First-principles data

Within DFT-r2SCAN, Sc3ZnN [R-3c] is found to have an abs(CQ) for Zn of 3.75 MHz, a highest ν_NQR(Zn) of 1.13 MHz, an electric field gradient Vzz at N of 0.17 ×10²¹ V/m², a quadrupole asymmetry parameter for nitrogen of 0.00, an abs(CQ) for N of 0.084 MHz and a highest ν_NQR(N) of 0.063 MHz.